Simulation summary

r2SCAN run on V4W5Mo [P4/mmm, No. 123] finished: L* value = 80, a* value = 1, yellowness (b*) = 1, CIE 1976 a,b chroma = 2
PET-OMAD-S (machine-learned potential) run on SnSi9 [I-4, No. 82] finished: enthalpy of formation = 0.04 eV atom⁻¹
r2SCAN run on CrFe5Ir6 [Immm, No. 71] finished: mean Bader basin volume V_Bader of Cr = 9.1 Å3, mean Bader basin volume V_Bader of Fe = 9.4 Å3, mean Bader basin volume V_Bader of Ir = 17.4 Å3
r2SCAN+rVV10 shifted to the HSE06 gap run on Ba2AlSbSe5 [Cmc21, No. 36] finished: refractive index in the long-wavelength limit = 2.71, electronic dielectric constant = 7.36, refractive index at 589 nm = 3.08, birefringence Δn at long wavelengths = 0.173, refractive-index anisotropy at 589 nm = 0.281, direct absorption edge (α = 1 μm⁻¹) = 2.30 eV
r2SCAN run on PaAu3 [Fm-3m], (331) surface finished: WF = 4.01 eV
r2SCAN run on Ba2ZnTeO6 [Fm-3m, No. 225] finished: orientationally averaged static dielectric constant ε(0) = 18.2, average polar phonon energy = 55 meV, average phonon energy = 37 meV
r2SCAN run on Mg4Ag5Al [P4/mmm, No. 123] finished: interband ε2 at 3 eV = 5.4, interband ε2 at 5 eV = 2.2
r2SCAN run on Sr2Pd4ZnGe3 [P-4m2] finished: average volume per atom = 19.7 Å^3/atom